r2SCAN meta-GGA run on CuZr5P3 (P6_3/mcm, #193) finished: cell volume = 308.9 Å³, number of atoms in the cell = 18, volume per atom = 17.16 Å³
WC run on PbSn2Sr (P4/mmm, #123) finished: cell volume (4 atoms) = 116.3 Å³
r2SCAN meta-GGA run on USmN2 (R-3m, #166) finished: cell volume (hexagonal axes, Z = 6) = 369.4 Å³, volume per atom = 15.39 Å³
EAM (force field) run on AlCo3 (I4/mmm, #139) finished: cell volume = 96.34 Å³, number of formula units Z = 2
r2SCAN meta-GGA run on Si4C3Ge (P-4m2, #115) finished: cell volume = 99.11 Å³, number of atoms in the cell = 8
r²SCAN+rVV10 run on Yb3O4Br (Cmcm, #63) finished: cell volume (Z = 4) = 517.4 Å³
r2SCAN meta-GGA run on InNi2Sc2 (Cmmm, #65) finished: cell volume = 173.6 Å³, number of atoms in the cell = 10
r2SCAN meta-GGA run on NbPSe (Immm) finished: cell volume = 211.1 Å³, number of formula units Z = 4
DFT (PBEsol) run on MnY2AsO8 (I-4m2, #119) finished: cell volume = 310.9 Å³, number of formula units Z = 2, volume per atom = 12.95 Å³
SevenNet-l3i5 (machine-learned potential) run on Ru2BaGe2 (Fddd, #70) finished: cell volume = 883.4 Å³, number of atoms in the cell = 40
CHGNet 0.3.0 (machine-learned potential) run on 2H-zinc selenide finished: cell volume (Z = 2) = 94.86 Å³
r2SCAN meta-GGA run on Mg2CdSe3 (Cc) finished: cell volume (24 atoms) = 650.2 Å³